We ran r2SCAN+SOC on holes in NaBaBO3 [C2/m] (remark: The holes are so heavy that they may hop rather than move in bands, which the calculation assumes) and found that its S (900 K, doping 1e+18 cm⁻³) is 840 uV/K, its S (900 K, doping 1e+19 cm⁻³) is 642 uV/K, its S (900 K, doping 1e+20 cm⁻³) is 444 uV/K and its S (900 K, doping 1e+21 cm⁻³) is 246 uV/K. When Ca3La3(BO3)5 [P63mc] is calculated with DFT-r2SCAN, the NLO coefficient d_powder is 0.69 pm/V, the max. d_SHG (all polarizations parallel) is 1.64 pm/V and the Miller δ is 0.049 pm/V. We ran DFT-HSE06 on Na3Cr2H9 [No. 164] and found that its calculated direct band gap is 5.02 eV. We ran HISS on LiBaP(11-20) surface [No. 187] (17.5 Å slab) and found that its VBM depth below vacuum is 3.11 eV. We ran DFT-r2SCAN on V12Pt3Si [No. 47] and found that its enthalpy of formation is -0.50 eV/atom. When LaZn3P3 [No. 62] is calculated with DFT-r2SCAN, the calculated direct band gap is 0.52 eV. When TaPt2 [No. 63] (uniaxially strained by +0.75% along [100]) is calculated with DFT-r2SCAN, the lowest zone-centre optic mode frequency (negative when imaginary) is 49.92 cm⁻¹. When ScRhSi3 [No. 65] is calculated with DFT-r2SCAN, the mean imaginary dielectric constant ε₂ due to interband transitions at wavelengths of 800 to 2500 nm is 26. We ran r2SCAN+U on Ca2MgFeSi4O12 [No. 5] and found that its enthalpy of formation is -3.10 eV/atom. We ran r2SCAN+SOC on RhPSe [No. 198] (remark: The undoped crystal's own electrons and holes change the coefficient by 10 μV/K or more up to 10¹⁸ per cm³ at 900 K, and the second set's often at heavier doping and lower temperature too. Those values hang on the gap, and on giving electrons and holes the same relaxation time. r2SCAN usually makes a gap too narrow. HSE06 gives these bands a gap of 1.79 eV) and found that its Seebeck coefficient at zero doping and 900 K with 1/τ(E) ∝ DOS(E) is 652 uV/K. When La3CuSnSe7 [P63] is calculated with DFT-HSE06, the calculated minimum direct band gap is 2.279 eV. When Ba5Fe3F19 [I4/m] is calculated with r2SCAN+U, the mean net atomic charge of Ba from Bader analysis is 1.75 e, the mean net atomic charge of Fe from Bader analysis is 2.13 e and the mean net atomic charge of F from Bader analysis is -0.80 e. When Ag2GeS3(110) surface [No. 36] (GeS2 termination above Ag, from the bulk band edges) is calculated with DFT-HSE06, the surface EA is 4.71 eV. When TaVSn [No. 107] is calculated with DFT-r2SCAN, the mean imaginary dielectric constant ε₂ due to interband transitions at wavelengths of 800 to 2500 nm is 30. We ran r2SCAN+rVV10 with HSE06 band edges on the ZrSi2(001) (Cmcm)/BaAgP(0001) (P63/mmc) interface, lattice match 2 (remark: this method failed a lab check: a barrier's change between two metals on one substrate) and found that its n-type barrier height is 0.948 eV and its p-type barrier height is -0.213 eV. We ran DFT-r2SCAN on ZrNi4Ag [No. 216] and found that its C11 is 294 GPa, its C12 is 137 GPa and its C44 is 101 GPa. When ZrAsTe [No. 71] is calculated with r2SCAN+rVV10, the bulk modulus is 71 GPa. When MgSc2Fe [No. 123] (-1% equibiaxial strain in (001)) is calculated with HSE12, the average volume per atom is 19.0 A^3/atom. When K3VS4 (potassium tetrathiovanadate(V)) [No. 62] (300 K) is calculated with r2SCAN+rVV10, the ω at 50% κph accumulation is 41 cm⁻¹ and the ω at 90% κph accumulation is 113 cm⁻¹. We ran OFR2 on α-TiPd (under +1.12% shear between [001] and [100]) and found that its N(E) within ~0.2 eV of EF is 1.100 states/eV per atom, its mean Fermi velocity ⟨vF⟩ is 3.109 10⁵ m/s, its strain-induced change in total energy is 0.191 meV per atom and its shearing stress (τ) is 0.399 GPa. When MgSe2(010) surface [No. 58] (Se termination above Mg, from the bulk band edges) is calculated with DFT-r2SCAN, the surface EA is 4.04 eV. We ran DFT-HSE06 on wurtzite GeSi [P63mc] and found that its calculated electronic band gap is 0.97 eV. Experiment gives Si0.5Ge0.5 (alloy, amorphous) an optical gap of 1.45 eV (film, hydrogenated a-Si,Ge:H, about 50 at.% Ge, glow discharge, Tauc plot). When Ti3MoRu2 [No. 123] is calculated with DFT-PBEsol, the average volume per atom is 14.5 A^3/atom. When Ba4UPu3O12 [No. 2] is calculated with r2SCAN+U, the Ba 5p electron count per atom (filled states) is 5.9, the barycentre of the filled part of the Ba 5p band referenced to the valence band edge Ev is -13.43 eV, the U 6d electron count per atom (filled states) is 1.6, the barycentre of the filled part of the U 6d band referenced to the valence band edge Ev is -5.13 eV, the U 5f electron count per atom (filled states) is 2.6 and the barycentre of the filled part of the U 5f band referenced to the valence band edge Ev is -2.80 eV. We ran r2SCAN+D3(BJ) on Se2F [No. 12] and found that its crystallographic density Dx is 5.200 g/cm3, its average nearest-neighbor distance is 2.381 Å, its cell parameter a is 10.88 Å, its cell length b is 3.404 Å, its β angle of the conventional unit cell is 128.7 ° and its average distance from the F site to its 2 nearest neighbors is 2.378 Å. We ran DFT-r2SCAN on the V(Te)× defect (3-fold site) in TeAs2 [No. 164] (supercell size: 63 atoms, chemical potential limit: Te-rich) (remark: doubtful: it includes the strain energy of another functional's geometry) and found that its formation enthalpy is 1.22 eV. We ran r2SCAN+D3(BJ) on BiSbSe4 [P-1] and found that its average volume per atom is 28.8 A^3/atom. We ran r2SCAN+rVV10 on Nb5Te8 [No. 12] and found that its net magnetization is 0.00 μB/atom. When Ca3Rh3Zn [No. 63] is calculated with DFT-r2SCAN, the Rh 4d electron count per atom (filled states) is 8.8, the Rh 4d-band center vs. EF (occupied states) is -1.89 eV, the Zn 3d electron count per atom (filled states) is 10 and the Zn 3d-band center vs. EF (occupied states) is -6.92 eV. We ran r2SCAN+rVV10 on Mn3PS8 [No. 166] (300 K) and found that its phonon frequency below which 50% of the heat is carried for a grain size of 100 nm is 115 cm⁻¹ and its phonon frequency below which 90% of the heat is carried for a grain size of 100 nm is 228 cm⁻¹. We ran r2SCAN+rVV10 on Te3SeO8 [No. 2] and found that its mean phonon frequency ⟨ω⟩ for Te atoms is 175 cm⁻¹, its mean phonon frequency ⟨ω⟩ for Se atoms is 250 cm⁻¹ and its mean phonon frequency ⟨ω⟩ for O atoms is 405 cm⁻¹. When the Al(Ti) defect in TiSi2O6 [No. 15] is calculated with r2SCAN with HSE06 band edges, the ZPL (e⁻ capture at q = 0) is 3.80 eV, the reorganisation energy λ for electron capture by a centre of charge 0 is 1.32 eV, the mean phonon energy Eph for capture of an electron by the 0 charge state is 84 meV, the lower bound on the Huang–Rhys factor S for electron capture in charge state 0 is 15.8, the configuration-coordinate crossing-point barrier for electron capture by the 0 charge state is 1.16 eV and the PL peak position for radiative electron capture by the 0 charge state is 2.47 eV.